Q: What does r2SCAN+U+rVV10 give for Cl$_6$Cs$_2$TiTl (space group P$\bar{1}$)?
A: The effective mass of holes at 22° to the c-axis is 6.9 m_0, the effective hole mass along a direction 6° from the a axis is 7.6 m_0 and the hole effective mass at 5° from the normal to the ac plane is 22 m_0.